First-principles data

Within DFT (PBEsol), PtCo2W in No. 119 (spins alternating (001) planes) is found to have a volume per atom of 12.6 Å³ per atom. Within HSE06 hybrid DFT, an O–vacancy defect pair (O_i–V_Si) in Si is found to have a transition level ε(+/0) measured from the VBM of 0.08 eV, a transition level ε(+/0) measured down from the CBM of 1.06 eV, a transition level ε(0/-) measured from the VBM of 0.87 eV and a transition level ε(0/-) measured down from the CBM of 0.27 eV. PtCo2Hf6 in No. 71 was studied in r2SCAN meta-GGA, where its mean Hf Bader volume equals 16.7 Å^3, its mean Co Bader volume equals 19.0 Å^3 and its mean Pt Bader volume equals 29.2 Å^3. Within optB86b-vdW, GaOF in Pnma is found to have a mass density of 5.00 g cm⁻³ and an energy relative to the most stable decomposition products of 22 meV/atom.